Formula & Symmetry & Theory & Result \\
\hline
Hg2SSe & Cm & Stillinger-Weber (force field) & unit cell volume 425.2 Å³; number of atoms in the cell 16; volume per atom 26.58 Å³ \\
C15 HfZn2 & - & PBE+D3 & unit cell volume (Z = 8) 381.1 Å³ \\
La2PbSnO6 & R3 & DFT-PBEsol & unit cell volume (hexagonal axes, 30 atoms) 480.7 Å³; volume per atom 16.02 Å³ \\
RbIrS2 & P-3m1 & DFT (LDA) & unit cell volume 81.49 Å³; number of formula units Z 1 \\
SrMgAg2Au3 & C2 & N12 & unit cell volume (Z = 2) 281.5 Å³ \\
SnMo6Se8 Chevrel phase & - & DFT (r2SCAN) & unit cell volume (hexagonal axes) 958.5 Å³; number of formula units Z 3; volume per atom 21.30 Å³ \\
RbNa2Au3As2 & R-3m & r2SCAN+rVV10 & unit cell volume (hexagonal axes, 24 atoms) 577.0 Å³ \\
AgHg2BSe3S & Pmn2_1 & PET-MAD-S 1.6 (machine-learned potential) & unit cell volume (16 atoms) 372.8 Å³ \\
mitrofanovite Pt3Te4 & - & rVV10 & unit cell volume (hexagonal axes) 522.6 Å³; number of atoms in the cell 21; volume per atom 24.88 Å³ \\
Mg6Sc6ZrTi2 & Fmmm & DFT-PBEsol & unit cell volume (Z = 4) 1311 Å³ \\
GaTi8N4 & I4/m & DFT (r2SCAN) & unit cell volume 324.7 Å³; number of atoms in the cell 26 \\
Sc4IrGa12 & Im-3m & DFT (r2SCAN) & unit cell volume 576.3 Å³; number of formula units Z 2 \\
Na2SeI6 & R-3 & r2SCAN+rVV10 & unit cell volume (hexagonal axes, 27 atoms) 974.7 Å³; volume per atom 36.10 Å³ \\
TiMo3 & P4/mmm & EAM (force field) & unit cell volume (4 atoms) 63.95 Å³; volume per atom 15.99 Å³ \\
K2TeO4 & P2_1/c & r2SCAN+rVV10 & unit cell volume (56 atoms) 918.4 Å³ \\
Hf2TaNbC4 & P2/m & DFT (r2SCAN) & unit cell volume 94.16 Å³; number of formula units Z 1 \\
Hf2AlC & C2/m & HISS & unit cell volume (Z = 2) 131.8 Å³; volume per atom 16.48 Å³ \\
AuBiO2 & P2_1/m & rev-vdW-DF2 & unit cell volume (Z = 2) 140.5 Å³ \\
BiSbTe3 & R3m & PBE+D3(BJ) & unit cell volume (hexagonal axes, Z = 3) 487.8 Å³ \\
CaAgSb & F-43m & DFT (r2SCAN) & unit cell volume 314.2 Å³; number of formula units Z 4; volume per atom 26.18 Å³ \\
WNb & Imma & PET-OMat-S (machine-learned potential) & unit cell volume (Z = 4) 137.1 Å³ \\
Sc3Hf2TaIr6 & Cmmm & hybrid DFT (HSE06) & unit cell volume (Z = 2) 402.9 Å³ \\
TiTa4Fe6Sb5 & P1 & DFT (r2SCAN) & unit cell volume 264.6 Å³; number of formula units Z 1; volume per atom 16.54 Å³ \\
In2GaF5 & I4mm & rVV10 & unit cell volume 318.1 Å³; number of atoms in the cell 16 \\
SnBi4S7 & Cm & SevenNet-0 (machine-learned potential) & unit cell volume 659.7 Å³; number of formula units Z 2; volume per atom 27.49 Å³ \\
BiHfTaMoS6 & P63/m & DFT-PBEsol & unit cell volume (Z = 2) 404.8 Å³ \\
SrCaCdP2 & Cmc2_1 & r2SCAN+rVV10 & unit cell volume (20 atoms) 492.8 Å³ \\
Ce2FeRuSi2 & P-4m2 & DFT-PBEsol & unit cell volume (Z = 1) 110.5 Å³; volume per atom 18.42 Å³ \\
CuAu-I GaAlAs2 & - & CHGNet 0.3.0 (machine-learned potential) & unit cell volume 94.77 Å³; number of formula units Z 1; volume per atom 23.69 Å³ \\
GaSbO4 & P21212 & DFT (r2SCAN) & unit cell volume 127.1 Å³; number of atoms in the cell 12 \\
InGa2BP4 & R3m & DFT-PBEsol & unit cell volume (hexagonal axes) 459.7 Å³; number of formula units Z 3; volume per atom 19.15 Å³ \\
Ba2CuRhN2 & Pmmm & DFT (r2SCAN) & unit cell volume (6 atoms) 120.1 Å³ \\